At the DFT (PBEsol) level, La1 O4 Ta1 (space group #36) shows a volume of the unit cell (Z = 4) of 324.2 Å³ and a volume per atom of 13.51 Å³. At the r2SCAN meta-GGA level, Ru3 Sc2 Si4 (space group #15) shows a volume of the unit cell of 1059 Å³, a number of formula units Z of 8 and a volume per atom of 14.71 Å³. According to r2SCAN meta-GGA, Co1 Ge1 Ni1 (space group #194) has a volume of the unit cell of 69.06 Å³ and a number of atoms in the cell of 6. According to r2SCAN meta-GGA, Ta3VC4 (space group Pmmm) has a volume of the unit cell of 85.62 Å³, a number of atoms in the cell of 8 and a volume per atom of 10.70 Å³. According to HSE06 hybrid DFT, Bi1 O7 Tb3 (space group #63) has a volume of the unit cell (44 atoms) of 611.6 Å³ and a volume per atom of 13.90 Å³. At the DFT (PBE) level, FeCoPt2 (space group I-4m2) shows a volume of the unit cell of 110.0 Å³, a number of formula units Z of 2 and a volume per atom of 13.75 Å³. According to PET-MAD-S 1.6 (machine-learned potential), ScGaN2 (space group Pmc21) has a volume of the unit cell of 102.4 Å³ and a number of formula units Z of 2. According to HSE06+D3, In4Te3 (space group Pnnm) has a volume of the unit cell of 848.4 Å³ and a number of formula units Z of 4. At the r2SCAN meta-GGA level, Zr6Ru7Al16 (space group Fm-3m) shows a volume of the unit cell (116 atoms) of 1857 Å³ and a volume per atom of 16.01 Å³. According to rev-vdW-DF2, W4Ta (space group R-3m) has a volume of the unit cell (hexagonal axes, Z = 3) of 243.7 Å³ and a volume per atom of 16.24 Å³. According to r2SCAN meta-GGA, Au2 Ca1 Mg2 (space group #139) has a volume of the unit cell of 221.8 Å³, a number of atoms in the cell of 10 and a volume per atom of 22.18 Å³. According to r2SCAN+rVV10, C12H28Cs2MgN12O22 (space group P-1) has a volume of the unit cell of 738.4 Å³, a number of atoms in the cell of 77 and a volume per atom of 9.590 Å³. At the PBE0 level, Ga1 N8 Sc7 (space group #123) shows a volume of the unit cell of 177.6 Å³ and a number of formula units Z of 1. According to DFT (PBEsol), Au3 Cu5 Sn8 (space group #6) has a volume of the unit cell (Z = 1) of 317.7 Å³. According to HSE12, Ga1 V1 (space group #63) has a volume of the unit cell of 110.9 Å³ and a number of formula units Z of 4. At the DFT (PBEsol) level, Co1 Cu1 S2 (space group #11) shows a volume of the unit cell of 124.0 Å³, a number of formula units Z of 2 and a volume per atom of 15.50 Å³.